DFT results

According to SevenNet-0 (machine-learned potential), tetragonal Zr<sub>2</sub>N<sub>2</sub>O in No. 139 has a conventional cell volume (Z = 2) of 182.8 Å³.
At the OFR2 level, zinc-blende CdS shows a conventional cell volume of 198.8 Å³ and a number of atoms in the cell of 8.
According to MS2, pyrite-type RhSe<sub>2</sub> has a conventional cell volume (12 atoms) of 216.5 Å³.
At the r2SCAN level, tetragonal Y<sub>5</sub>Mg<sub>4</sub>Cu in No. 123 shows a conventional cell volume of 262.1 Å³ and a number of atoms in the cell of 10.
According to MACE-MPA-0+D3(BJ) (machine-learned potential), rhombohedral LiScAlBiO<sub>6</sub> in No. 146 has a conventional cell volume (hexagonal axes) of 334.0 Å³ and a number of atoms in the cell of 30.
According to MACE-MPA-0 (machine-learned potential), Cr4Zn in I4/m has a conventional cell volume (Z = 2) of 123.0 Å³.
At the PBEsol level, hexagonal ScV<sub>2</sub>N<sub>2</sub>Br in No. 187 shows a conventional cell volume (Z = 1) of 75.69 Å³.
At the r2SCAN level, LuYSe2F2 in Immm shows a conventional cell volume of 590.2 Å³ and a number of atoms in the cell of 24.